Calculated properties

| Crystal | Symmetry | Method | Absorption cross section per particle volume (C_abs/V) for a small sphere immersed in water, 400 to 700 nm [μm²/μm³] | Absorption cross section per particle volume (C_abs/V) for a small sphere immersed in water, 700 to 1350 nm [μm²/μm³] |
|---|---|---|---|---|
| Sn3Pt4CaSr2 | P-4m2 | DFT (r2SCAN) | 26 | 8.2 |
| Pd5SbP | P4/mmm | DFT (r2SCAN) | 16 | 6.7 |
| Ba2PdAl | R3m | r2SCAN+rVV10 | 45 | 6.7 |
| AgIrLa2C | P4/mmm | DFT (r2SCAN) | 23 | 6.3 |
| hexagonal GaNiMn | - | DFT (r2SCAN) | 19 | 7.7 |
| CuNi3 | P4/mmm | DFT (r2SCAN) | 15 | 3.2 |
| FeCaBa2O6 | Fm-3m | r2SCAN+U | 10 | 2.8 |
| CuCoHf2Ge2 | P3m1 | DFT (r2SCAN) | 9.6 | 3.1 |
| NdPtAl | Pnma | DFT (r2SCAN) | 21 | 4.8 |
| GaMg5 | Amm2 | DFT (r2SCAN) | 5.0 | 1.3 |
| YNi4Sb2 | P42/mnm | DFT (r2SCAN) | 20 | 6.7 |
| YbNiB4 | Pbam | DFT (r2SCAN) | 17 | 6.5 |
| GaMo2Ti | Ama2 | DFT (r2SCAN) | 9.7 | 3.9 |
| Al8La3Ca | P3m1 | DFT (r2SCAN) | 13 | 4.3 |
| Mg3Pd12Zn | P4/mmm | DFT (r2SCAN) | 17 | 5.2 |
| Sn3Rh4La2As | P-4m2 | DFT (r2SCAN) | 20 | 7.1 |
| MgCoRuP2 | I-4m2 | DFT (r2SCAN) | 16 | 5.5 |
| Zn2Ni3Mg | P4/mmm | DFT (r2SCAN) | 25 | 5.1 |
| SnMgTm | I4/mmm | DFT (r2SCAN) | 14 | 6.8 |
| Al2GaPt9 | P4/mmm | DFT (r2SCAN) | 8.9 | 3.4 |
| Zn2BaGe2 | I4/mmm | DFT (r2SCAN) | 19 | 4.6 |
| Cu2Pd6Sb | C2/m | DFT (r2SCAN) | 22 | 4.2 |
| Pd4AuSn | C2/m | DFT (r2SCAN) | 21 | 4.8 |
| Rh4TaMg3 | Pmmm | DFT (r2SCAN) | 14 | 5.0 |
| GaZn3Hf4 | Pmm2 | DFT (r2SCAN) | 20 | 7.5 |
| Ag2NiCoLa6 | R-3 | DFT (r2SCAN) | 22 | 5.6 |
| Nb7S8 | P3m1 | DFT (r2SCAN) | 14 | 5.6 |
| AlMg15 | P-6m2 | DFT (r2SCAN) | 4.3 | 1.0 |
| CoCuTe4 | C2/m | DFT (r2SCAN) | 16 | 3.8 |
| ZnNi2Ca2 | C2/c | DFT (r2SCAN) | 21 | 5.8 |
| PdCa3Ge3 | Cmcm | DFT (r2SCAN) | 18 | 4.4 |
| PdCs6Sb2 | R-3m | r2SCAN+rVV10 | 13 | 4.1 |